Computed values

compound & symmetry & theory & Bader volume averaged over K sites [Å^3] & Bader volume averaged over H sites [Å^3] & Bader volume averaged over P sites [Å^3] & Bader volume averaged over O sites [Å^3] \\
\hline
KH2PO4 & I-42d & r²SCAN & 20.1 & 1.1 & 2.8 & 17.3 \\